{"compound": "half-Heusler ScNiSb", "space_group": "F-43m", "method": "DFT (PBE)", "total magnetic moment [μB per formula unit]": 0.00}
{"compound": "NaNiF4", "space_group": "P21/c, no. 14", "method": "r²SCAN+rVV10", "remark": "the magnetic order is undecided", "net magnetic moment per formula unit [μB]": 1.00}
{"compound": "Sr3Nb2CS4", "space_group": "C2/c, no. 15", "method": "r²SCAN+rVV10", "remark": "the magnetic order is undecided", "total magnetic moment per formula unit [μB]": 0.04}
{"compound": "Ca3FeRuO8", "space_group": "R3m, no. 160", "method": "v2-sregTM", "remark": "another spin order may be lower", "total magnetic moment [μB/formula unit]": 5.59}
{"compound": "Li2SiB2O6", "space_group": "Fdd2, no. 43", "method": "r2SCAN meta-GGA", "net moment [μB per formula unit]": 0.00}
{"compound": "Mn4AsCl5", "space_group": "C2/m", "method": "r²SCAN+U+rVV10", "total spin moment per formula unit [μB]": 0.00}
{"compound": "Ba2PtIn3", "space_group": "Cm", "method": "r2SCAN meta-GGA", "total magnetic moment [μB/formula unit]": 0.00}
{"compound": "Ni3O4 spinel", "method": "DFT (PBEsol)", "remark": "doubtful", "total magnetic moment per formula unit [μB]": 0.01}
{"compound": "BaMg2MnS4", "space_group": "I-42m, no. 121", "method": "r2SCAN meta-GGA", "total magnetic moment [μB per formula unit]": 0.00}
{"compound": "ScPt3", "space_group": "P63/mmc, no. 194", "method": "r2SCAN meta-GGA", "net moment [μB/formula unit]": 0.00}
{"compound": "CSb3", "space_group": "P321, no. 150", "method": "r²SCAN+rVV10", "magnetic moment [μB/formula unit]": 0.00}
{"compound": "Pd3PtI4Br4", "space_group": "P21", "method": "r2SCAN meta-GGA", "net magnetic moment [μB/formula unit]": 0.00}
{"compound": "K2LiV5O14·5H2O", "space_group": "P-1", "method": "r2SCAN meta-GGA", "net magnetic moment per formula unit [μB]": 0.00}
{"compound": "CsCuTe2SeS", "space_group": "P212121, no. 19", "method": "r2SCAN meta-GGA", "net moment [μB/formula unit]": 0.00}
{"compound": "LaPd2Sb2", "space_group": "P4/nmm, no. 129", "method": "r2SCAN meta-GGA", "magnetic moment [μB per formula unit]": 0.00}
{"compound": "(NO2)(ClF2)", "space_group": "P2/m, no. 10", "method": "r²SCAN+D4", "total spin moment per formula unit [μB]": 0.00}